Computed values

formula & space group & theory & result \\
\hline
ordered Al$_{0.75}$In$_{0.25}$P & P$\bar{4}$3m, No. 215 & CHGNet 0.3.0 (machine-learned potential) & unit-cell volume (8 atoms) 175.3 Å³ \\
NaCa$_{2}$Mg$_{5}$Pd$_{2}$ & P4/mbm, No. 127 & r²SCAN & unit-cell volume (20 atoms) 478.0 Å³ \\
MgPb$_{2}$S$_{2}$Se & Immm, No. 71 & GGA-PBEsol & unit-cell volume 286.4 Å³; number of formula units Z 2 \\
B2 RhAl & - & SCAN & unit-cell volume (2 atoms) 25.90 Å³ \\
SrCa2Mn2O6 & I4/mmm & PBE+U & unit-cell volume (22 atoms) 290.4 Å³ \\
Ti4FePd3 & P4/mmm & PET-OMat-S (machine-learned potential) & unit-cell volume 120.0 Å³; number of formula units Z 1; volume per atom 15.00 Å³ \\
Al5P3Sb2 & R3m & GGA-PBE & unit-cell volume (hexagonal axes) 729.2 Å³; number of atoms in the cell 30 \\
Cd$_{2}$SeTe & P$\bar{4}$m2, No. 115 & PBE+D3(BJ) & unit-cell volume 125.1 Å³; number of formula units Z 1 \\